Computed values

V$_{5}$Cr$_{4}$Ga (P4/mmm)
functional: r2SCAN + SOC
E$_{MCA}$: -0.016 meV per magnetic atom